the study of adsorption in HSE06 (starting from r2SCAN's structures) predicts that the (10-10) surface of Sc3CuAl3Si2 (P-62m) has an energy of adsorption of CH3 from the Heyd–Scuseria–Ernzerhof (HSE06) functional of 0.40 eV.